First-principles data

r2SCAN predicts that Sc2Co3Ga5 (Ibam) has a net moment per formula unit of 0.00 μB.
r2SCAN+rVV10 gives RuS2Br6 (C2/c) a net moment per formula unit of 0.00 μB.
HSE06 gives NdOI (P4/nmm) (remark: other calculations of this phase find no net moment) a net moment per formula unit of 3.0 μB.
r2SCAN+rVV10 gives HfMoVTe6 (P3m1) (remark: another spin order may be lower) a net moment per formula unit of 1.40 μB.
r2SCAN predicts that AgPtAuO2 (C2/m) has a net moment per formula unit of 0.07 μB.
r2SCAN gives FeCo3Al2 (P-3m1) a net moment per formula unit of 5.11 μB.
r2SCAN gives MgCo2Be8Si (P-4m2) a net moment per formula unit of 0.00 μB.
r2SCAN+D3(BJ) predicts that PtPO2F6 (Cmmm) (remark: another spin order may be lower) has a net moment per formula unit of 1.0 μB.
r2SCAN+rVV10 gives Mg2In2S5 (P-3m1) a net moment per formula unit of 0.00 μB.
PBE predicts that LiGaO2 (P4/mmm) has a net moment per formula unit of 0.00 μB.
r2SCAN+rVV10 gives FePt5Ni6 (Immm) a net moment per formula unit of 10.16 μB.
r2SCAN+rVV10 predicts that Cs6SiS4 (P63mc) (remark: the magnetic order is undecided) has a net moment per formula unit of 1.59 μB.
PBE predicts that CaGeO2(OH)2 (P21/c) has a net moment per formula unit of 0.00 μB.
PBE predicts that α-manganese monoarsenide (P63/mmc) has a net moment per formula unit of 2.9 μB.
r2SCAN+rVV10 predicts that Eu4BrCl6F (Pmn21) has a net moment per formula unit of 28.00 μB.
HSE06 predicts that Sr3PbCu2O6 (C2) (remark: doubtful) has a net moment per formula unit of 0.00 μB.
r2SCAN predicts that ErMnIr4 (F-43m) (remark: not the ground state) has a net moment per formula unit of 8.21 μB.
HSEsol predicts that KAuTe2 (C2/m) has a net moment per formula unit of 0.00 μB.
PBE predicts that NaBa3N (P63/mmc) has a net moment per formula unit of 0.00 μB.
r2SCAN gives Ti3VS8 (Immm) (remark: another spin order may be lower) a net moment per formula unit of 1.00 μB.
r2SCAN gives Li3Rh (Fm-3m) a net moment per formula unit of 0.00 μB.
PBE predicts that YCuB4 (Cmmm) has a net moment per formula unit of 0.00 μB.
r2SCAN gives InAlBiAs (I212121) a net moment per formula unit of 0.00 μB.
r2SCAN predicts that TiNb2O4 (P-1) has a net moment per formula unit of 0.00 μB.